Compound	Space group	Case	Method	Theoretical band gap [eV]	experiment
Ga₂CdS₄	No. 227	cell parameters taken from CdIn₂S₄	HSE06	1.61	unstrained Ga2CdS4 (defect chalcopyrite, I-4): band gap 3.44 eV (298 K)